Calculated properties

Task: estimate the vdW-DF-C09 result for 3R-WS2 (R3m).
Answer: unit cell volume (hexagonal axes) 156.7 Å³, number of atoms in the cell 9 and volume per atom 17.41 Å³

Q: What does DFT (r2SCAN) give for LaSb (#123)?
A: The cell volume (Z = 1) is 62.66 Å³ and the volume per atom is 31.33 Å³.

Task: estimate the r2SCAN+rVV10 result for SiTe3 (Pnma).
Answer: volume of the unit cell (Z = 4) 533.3 Å³

Task: estimate the r2SCAN+rVV10 result for Au4CuGa (Cmmm).
Answer: volume of the unit cell (12 atoms) 190.5 Å³ and volume per atom 15.87 Å³

Q: What does PET-OMat-S (machine-learned potential) give for TiW4 (C2/m)?
A: The cell volume V (10 atoms) is 161.0 Å³.

Task: estimate the DFT (r2SCAN) result for alpha-Zn$_{2}$V$_{2}$O$_{7}$.
Answer: unit cell volume 579.5 Å³ and number of atoms in the cell 44

Q: What does DFT (r2SCAN) give for Sr$_{3}$Cu$_{3}$(PO$_{4}$)$_{4}$ (#14)?
A: The unit cell volume is 685.4 Å³ and the number of atoms in the cell is 52.

Task: estimate the r2SCAN+U+rVV10 result for Ti$_{3}$TeCl$_{7}$ (#156).
Answer: cell volume 282.6 Å³, number of atoms in the cell 11 and volume per atom 25.69 Å³

Task: estimate the RPBE result for Ba$_{2}$GdInTe$_{5}$ (#36).
Answer: unit cell volume (36 atoms) 1428 Å³ and volume per atom 39.68 Å³

Q: What does rMS-RPBEl give for La3GeTe2 (P-3m1)?
A: The conventional cell volume is 199.0 Å³ and the number of atoms in the cell is 6.

Task: estimate the DFT-LDA result for MnNiAs$_{2}$O$_{6}$ (#160).
Answer: unit cell volume (hexagonal axes, 30 atoms) 337.7 Å³

Task: estimate the DFT (r2SCAN) result for WNbSi$_{2}$ (#71).
Answer: unit-cell volume (8 atoms) 119.9 Å³

Task: estimate the optB86b-vdW result for BiTeSe$_{4}$ (#10).
Answer: volume of the conventional unit cell (Z = 1) 165.1 Å³ and volume per atom 27.51 Å³

Task: estimate the PBE+U result for BaErMn$_{2}$O$_{5}$ (#129).
Answer: cell volume V (18 atoms) 241.7 Å³

Q: What does PBE+D3(BJ) give for HfS2 (P63/mmc)?
A: The volume of the conventional unit cell is 129.1 Å³ and the number of formula units Z is 2.

Q: What does N12-SX give for Hf$_{4}$Te$_{3}$Se (#5)?
A: The cell volume V is 354.8 Å³ and the number of atoms in the cell is 16.